We ran PBEsol on Ga$_{2}$Al$_{3}$N$_{4}$As (Imm2) and found that its unit cell volume (20 atoms) is 254.7 Å³ and its volume per atom is 12.74 Å³.

When SrV$_{3}$O$_{8}$ (P2$_{1}$/m) is calculated with r2SCAN, the unit cell volume (24 atoms) is 308.8 Å³ and the volume per atom is 12.87 Å³.

When AuPdCuSn (I$\bar{4}$m2) is calculated with LDA, the conventional cell volume is 124.5 Å³ and the number of formula units Z is 2.

We ran r2SCAN on Rb2SnPo2 (Ibam) and found that its conventional cell volume is 977.3 Å³ and its number of atoms in the cell is 20.

When ZrV$_{6}$Fe$_{2}$ (C2/m) is calculated with SevenNet-l3i5 (machine-learned potential), the cell volume V is 245.4 Å³, the number of atoms in the cell is 18 and the volume per atom is 13.63 Å³.

When Cu (R$\bar{3}$m) is calculated with PET-OMAD-S (machine-learned potential), the conventional cell volume (hexagonal axes) is 102.0 Å³ and the number of atoms in the cell is 9.

When BeGeN$_{2}$ (I$\bar{4}$2d) is calculated with PBE, the volume of the conventional unit cell (Z = 4) is 150.6 Å³ and the volume per atom is 9.410 Å³.

We ran HSE06 on KCu2ScB2S6 (P63/m) and found that its volume of the conventional unit cell (24 atoms) is 531.8 Å³.